DFT results

r2SCANh run on Be2Ti3O8 [C2/m] finished: unit-cell volume = 243.1 Å³, number of formula units Z = 2